Simulation summary

Task: estimate the r2SCAN meta-GGA result for tetragonal Zr6AgAu (No. 139).
Answer: cell volume (16 atoms) 345.0 Å³ and volume per atom 21.56 Å³

Task: estimate the B3PW91 result for rhombohedral Rb3SbTe3 (No. 160).
Answer: unit cell volume (hexagonal axes) 962.6 Å³, number of formula units Z 3 and volume per atom 45.84 Å³

Task: estimate the SevenNet-0 (machine-learned potential) result for tetragonal BaMgIn3 (No. 119).
Answer: cell volume V (10 atoms) 306.1 Å³ and volume per atom 30.61 Å³

Task: estimate the SevenNet-0 (machine-learned potential) result for PdNiGeSi (Pm).
Answer: cell volume (8 atoms) 114.5 Å³ and volume per atom 14.31 Å³

Q: What does GGA-PBEsol give for tetragonal Sr2H2ClBr (No. 99)?
A: The conventional cell volume (6 atoms) is 119.2 Å³.

Q: What does PET-MAD-S 1.6 (machine-learned potential) give for Cu2ZnGeTe4 (C2)?
A: The unit-cell volume is 436.2 Å³ and the number of formula units Z is 2.

Task: estimate the r2SCAN meta-GGA result for orthorhombic Na2GaTeO4F3 (No. 74).
Answer: unit-cell volume 526.7 Å³, number of formula units Z 4 and volume per atom 11.97 Å³

Task: estimate the PET-OMat-S (machine-learned potential) result for ScInTiZnN (Pmmm).
Answer: cell volume V (5 atoms) 83.70 Å³ and volume per atom 16.74 Å³

Task: estimate the r2SCAN meta-GGA result for α-cesium lead tribromide.
Answer: unit cell volume 209.2 Å³, number of formula units Z 1 and volume per atom 41.84 Å³

Task: estimate the r²SCAN+rVV10 result for orthorhombic Nb2WTiO8 (No. 65).
Answer: unit cell volume 270.2 Å³, number of formula units Z 2 and volume per atom 11.26 Å³

Q: What does PBE+D3(BJ) give for HfVSe4 (C2/m)?
A: The volume of the unit cell (12 atoms) is 260.1 Å³.

Task: estimate the r2SCAN meta-GGA result for orthorhombic HfZr2N3 (No. 71).
Answer: unit cell volume 142.9 Å³ and number of atoms in the cell 12

Task: estimate the DFT-LDA result for trigonal As4NI (No. 156).
Answer: volume of the conventional unit cell (Z = 2) 237.8 Å³ and volume per atom 19.82 Å³

Task: estimate the rigid-ion Morse (force field) result for hexagonal barium monoaluminate (No. 182).
Answer: unit cell volume (Z = 2) 206.7 Å³

Task: estimate the HSE06 hybrid DFT result for rhombohedral Mg2Zn3S2Se3 (No. 160).
Answer: unit cell volume (hexagonal axes) 690.3 Å³ and number of formula units Z 3

Q: What does HSE06 hybrid DFT give for post-aragonite strontium carbonate?
A: The unit-cell volume (10 atoms) is 118.7 Å³.

Task: estimate the PET-OMAD-S (machine-learned potential) result for tetragonal WS2O (No. 123).
Answer: cell volume (4 atoms) 82.48 Å³

Task: estimate the GGA-PBEsol result for delafossite PtCoO2.
Answer: cell volume (hexagonal axes, Z = 3) 121.1 Å³

Task: estimate the DFT-LDA result for tetragonal Hf2TiSiO8 (No. 119).
Answer: volume of the conventional unit cell (Z = 2) 263.0 Å³

Task: estimate the r²SCAN+rVV10 result for tetragonal MoCu2Zn6Sn7As16 (No. 81).
Answer: unit-cell volume (32 atoms) 778.6 Å³ and volume per atom 24.33 Å³

Q: What does HSE06+D3(BJ) give for tetragonal ordered AuBr0.5I0.5 (No. 101) (remark: doubtful: it relaxed to a cell whose proportions differ from the given one's by over 8%)?
A: The volume of the unit cell (8 atoms) is 231.7 Å³.

Task: estimate the vdW-DF3-opt2 result for orthorhombic ScZr4In (No. 65).
Answer: unit cell volume 268.0 Å³ and number of atoms in the cell 12

Q: What does r2SCAN meta-GGA give for monoclinic Ba3SrIr4 (No. 6)?
A: The cell volume V is 240.0 Å³ and the number of formula units Z is 1.

Task: estimate the DFT-LDA result for hexagonal CaInAs (No. 194).
Answer: unit cell volume 143.0 Å³ and number of atoms in the cell 6

Q: What does GGA-PBEsol give for rhombohedral Ba2GaAl (No. 160)?
A: The conventional cell volume (hexagonal axes) is 460.9 Å³ and the number of formula units Z is 3.

Q: What does r2SCAN meta-GGA give for monoclinic TiPd2Au4 (No. 12)?
A: The unit cell volume is 228.9 Å³ and the number of atoms in the cell is 14.

Q: What does r2SCAN meta-GGA give for tetragonal HfVGe (No. 139)?
A: The unit cell volume (12 atoms) is 199.4 Å³.

Task: estimate the r2SCAN meta-GGA result for triclinic In2Ge (No. 2).
Answer: unit-cell volume (Z = 16) 1238 Å³ and volume per atom 25.80 Å³

Task: estimate the CHGNet 0.3.0 (machine-learned potential) result for K2NiF4-type Sr2HfO4.
Answer: unit cell volume 217.4 Å³ and number of atoms in the cell 14

Task: estimate the DFT-LDA result for B2 RuSc.
Answer: unit cell volume 31.02 Å³, number of atoms in the cell 2 and volume per atom 15.51 Å³

Q: What does GGA-PBEsol give for tetragonal NbVIr2 (No. 123)?
A: The unit cell volume is 57.89 Å³ and the number of formula units Z is 1.

Task: estimate the r2SCAN meta-GGA result for tetragonal HfMoN (No. 129).
Answer: conventional cell volume 78.84 Å³, number of atoms in the cell 6 and volume per atom 13.14 Å³